DFT results

Calculations on Ga1 In1 Lu2 O6 [P-3m1] with vdW-DF-C09 yield a unit-cell volume of 135.6 Å³ and a number of formula units Z of 1.
Calculations on antiperovskite potassium auride oxide with MACE-MPA-0 (machine-learned potential) yield a cell volume V (Z = 1) of 146.3 Å³.
Calculations on H2 Te1 Ti1 [Cm] with MS-PBEl yield a unit-cell volume (Z = 2) of 96.52 Å³.
Calculations on In2GaSb3 [I-4m2] with DFT-LDA yield a volume of the unit cell of 375.0 Å³, a number of atoms in the cell of 12 and a volume per atom of 31.25 Å³.
With r2SCAN0, we obtain for demicheleite-(I) (bismuth sulfoiodide) a volume of the conventional unit cell of 389.2 Å³ and a number of atoms in the cell of 12.
Calculations on MgAg2TeSe4 [P2/m] with GGA-PBEsol yield a unit cell volume of 172.6 Å³, a number of atoms in the cell of 8 and a volume per atom of 21.58 Å³.
Calculations on Sc2Ni2Si [Immm] with GGA-PBEsol yield a unit cell volume of 149.8 Å³ and a number of atoms in the cell of 10.
Calculations on CaAlGa2 [Cmcm] with r2SCAN+rVV10 yield a unit cell volume (Z = 4) of 318.1 Å³ and a volume per atom of 19.88 Å³.